r²SCAN+rVV10 predicts that C10H16 (P-42_1c) has a mh (∥ ab) of 2.5 m₀ and a hole effective mass along the c axis of 7.3 m₀. DFT (r2SCAN) predicts that Ca2F2Po (I4/mmm) has a mh (∥ ab) of 0.29 m₀. DFT (r2SCAN) gives La2MgNbO6 (P2_1/c) a hole effective mass at 7° from the normal to the ab plane of 3.4 m₀, a mh* (∥ b) of 5.4 m₀ and a hole effective mass at 7 degrees from the crystallographic a direction of 9.0 m₀. r²SCAN+rVV10 gives KPuSe4 (P4/nbm) a mh (∥ ab) of 5.3 m₀. DFT (r2SCAN) predicts that Cu2O11Ta4 (C2/c) has a hole effective mass perpendicular to the ab plane of 1.2 m₀, a mh* (∥ b) of 1.3 m₀ and an a-axis hole effective mass of 2.6 m₀. DFT (r2SCAN) predicts that NpO12Pu3Rb4 (Immm) has an a-axis hole effective mass of 1.8 m₀, a mh* (∥ b) of 5.8 m₀ and a hole effective mass along the c axis of 26 m₀.